Simulation summary

DFT-PBEsol run on TaW6Cu (space group P4/mmm) finished: heat of formation = 0.19 eV/atom